| compound | symmetry | case | theory | result |
|---|---|---|---|---|
| cobalt monosilicide (CoSi) | Pnma | +2.4% equibiaxial strain in (001) | MACE-MPA-0 (machine-learned potential) | energy relative to the unstrained cell 11.96 meV/atom; mean in-plane stress, positive in tension 6.711 GPa |
| Ga4NAs2Sb | I-4 | - | HSE06 | calculated band gap 0.40 eV |